| compound | case | method | remark | result |
|---|---|---|---|---|
| glassy HfO2 | interstitial titanium atom (Ti(i)) | HSE | this method missed its lab check; a learned potential made the glass; only 2 of 5 sites gave a value | standard deviation of the vertical +2 → +1 trap level above the valence band edge, taken over sites 0.09 eV; standard deviation of the vertical 0 → +1 trap level above the valence band edge, taken over sites 0.55 eV |
| amorphous SiO2 | Cd on Si's site | HSE | this method missed its lab check; a learned potential made the glass; HSE06 spreads holes too much in silica; often inside a band | standard deviation of the vertical 0 → -1 trap level above the valence band edge, taken over sites 0.30 eV |
| glassy SrTiO3 | interstitial hydrogen atom (H(i)) | HSE | this method missed its lab check; a learned potential made the glass | standard deviation of the vertical -1 → 0 trap level above the valence band edge, taken over sites 0.21 eV |
| glassy GeO2 | molybdenum-for-germanium substitution (MoGe) | HSE | this method missed its lab check; a learned potential made the glass | standard deviation of the vertical +2 → +1 trap level above the valence band edge, taken over sites 0.20 eV; standard deviation of the vertical +1 → +2 trap level above the valence band edge, taken over sites 0.17 eV; standard deviation of the vertical +1 → 0 trap level above the valence band edge, taken over sites 0.28 eV; standard deviation of the vertical 0 → +1 trap level above the valence band edge, taken over sites 0.25 eV; standard deviation of the vertical -1 → 0 trap level above the valence band edge, taken over sites 0.20 eV |
| glassy Si3N4 | selenium-for-nitrogen substitution (SeN) | HSE | this method missed its lab check in oxides; a learned potential made the glass; only 2 of 6 sites gave a value | standard deviation of the vertical -1 → 0 trap level above the valence band edge, taken over sites 0.57 eV |
| glassy Sc2O3 | interstitial lithium atom (Li(i)) | HSE | this method missed its lab check; a learned potential made the glass; only 2 of 6 sites gave a value | standard deviation of the vertical 0 → +1 trap level above the valence band edge, taken over sites 0.00 eV |
| amorphous HfSiO4 | C on O's site | HSE | this method missed its lab check; a learned potential made the glass | standard deviation of the vertical +2 → +1 trap level above the valence band edge, taken over sites 0.30 eV; standard deviation of the vertical +1 → +2 trap level above the valence band edge, taken over sites 0.50 eV; standard deviation of the vertical +1 → 0 trap level above the valence band edge, taken over sites 0.42 eV; standard deviation of the vertical 0 → +1 trap level above the valence band edge, taken over sites 0.54 eV; standard deviation of the vertical -1 → 0 trap level above the valence band edge, taken over sites 0.49 eV; standard deviation of the vertical -1 → -2 trap level above the valence band edge, taken over sites 0.49 eV |
| amorphous Y2O3 | interstitial Cl | HSE | this method missed its lab check; a learned potential made the glass; only 3 of 6 sites gave a value | standard deviation of the vertical 0 → -1 trap level above the valence band edge, taken over sites 0.40 eV |